Computed values

## Co₃O₄ [Fdd2]
r2SCAN+U results
cell volume: 671.4 Å³
number of formula units Z: 8